Task: estimate the DFT-r2SCAN result for Cr2Ni9Ir in P-1.
Answer: energy above the convex hull 63 meV atom⁻¹, atomization energy per atom 4.64 eV per atom, Fermi-level density of states 1.17 per eV per atom, bare Sommerfeld coefficient 33.2 mJ/(mol K²), density 10.16 g/cc and SOC-corrected formation energy 0.019 eV per atom